1. YCo$_2$SiAs [#107]: HISS cell volume per atom 14.9 A^3/atom